Computed values

Within DFT (PBEsol), Y4GeS3 (R-3m) is found to have a net magnetic moment of 0.00 μB per formula unit.
KFeSe₂ (C2/c) was studied in HSE06 hybrid DFT, where its total spin moment per formula unit equals 0.00 μB.
Within r²SCAN+rVV10, RhSbO₃(TeO₃) (P1) is found to have a total spin moment of 0.00 μB per formula unit.
Within r2SCAN meta-GGA, Na3Sc2(PO4)3 (C2/c) is found to have a net magnetisation of 0.00 μB per formula unit.
Within r2SCAN meta-GGA, Ag₂BaSiS₄ (I4̄2m) is found to have a total spin moment of 0.00 μB per formula unit.
SrCaSi₄ (I4̄m2) was studied in r2SCAN meta-GGA, where its magnetic moment equals 0.00 μB/formula unit.
Tl2CdAs2Te5 (P3m1) was studied in r²SCANh, where its net moment per formula unit equals 0.00 μB.
B20 CrGe (P213) was studied in DFT (PBEsol), where its total spin moment equals 0.73 μB/formula unit.
VFe₂AlB₄ (Pmmm) was studied in r2SCAN meta-GGA, where its total magnetic moment per formula unit equals 0.00 μB.
MgMn2F8 (I422) was studied in r2SCAN meta-GGA, where its total spin moment equals 0.00 μB/formula unit.
La2TiInO6 (R-3) was studied in CAM-B3LYP (remark: another spin order may be lower), where its net moment equals 1.0 μB/formula unit.
Within r²SCAN+rVV10, MoTc (P3̄m1) is found to have a magnetic moment of 0.00 μB/formula unit.
Rb₂C₁₄(CO₃) (P6̄) was studied in r²SCAN+rVV10, where its net magnetic moment equals 0.00 μB/formula unit.
CaCo₃O₆ (P6̄) was studied in r²SCAN+U, where its net magnetic moment equals 0.00 μB/formula unit.
LaPtGe (P6̄2m) was studied in r2SCAN meta-GGA, where its net magnetic moment equals 0.00 μB/formula unit.
Within HSEsol, Cd7Zn24AlPTe31 (Cm) is found to have a total magnetic moment per formula unit of 0.00 μB.
spinel Co₃S₄ was studied in optB88-vdW (remark: in its own antiferromagnetic order), where its net magnetic moment equals 0.00 μB per formula unit.
Cu₂AlFeS₄ (I4̄) was studied in WC (remark: another spin order may be lower), where its magnetic moment equals 4.26 μB per formula unit.
AgMn₂AsTe₄ (I4̄2m) was studied in HSE06 hybrid DFT (remark: not the ground state), where its net moment equals 9.99 μB/formula unit.
PrMnTiSn₂ (I4̄m2) was studied in r2SCAN meta-GGA (remark: doubtful; another spin order may be lower), where its total magnetic moment equals 4.60 μB/formula unit.
RbCaBi (P4/nmm) was studied in r²SCAN+rVV10, where its net moment per formula unit equals 0.00 μB.
Li₂GeVO₅ (P4/nmm) was studied in r²SCAN+rVV10, where its magnetic moment per formula unit equals 0.00 μB.
HfCo₂ (Fd3̄m) was studied in optB88-vdW, where its magnetic moment equals 0.44 μB/formula unit.
Within r2SCAN meta-GGA, Sr₃P₃N₇ (P2/c) is found to have a net magnetic moment of 0.00 μB per formula unit.
Within r2SCAN meta-GGA, ReFeAl₄ (Cmmm) is found to have a total magnetic moment per formula unit of 0.00 μB.
Within HSE06 hybrid DFT, CaIrRhO₆ (P312) (remark: another spin order may be lower) is found to have a total magnetic moment of 4.00 μB/formula unit.
CrCu7 (Fm-3m) was studied in DFT (PBEsol), where its net moment per formula unit equals 4.06 μB.
Within r2SCAN meta-GGA, Sr₃CaHfO₆ (R3̄c) is found to have a magnetic moment of 0.00 μB/formula unit.
MnCl₃ (R3) was studied in r²SCAN+rVV10, where its net moment per formula unit equals 0.00 μB.
Li₂HfCoP₂ (P4̄m2) was studied in WC (remark: another spin order may be lower), where its magnetic moment equals 0.67 μB per formula unit.
ScFe₃B₂ (P6/mmm) was studied in r2SCAN meta-GGA, where its magnetic moment per formula unit equals 4.69 μB.
Within HSE06+D3, ZnTe (P6₄22) is found to have a total magnetic moment of 0.00 μB/formula unit.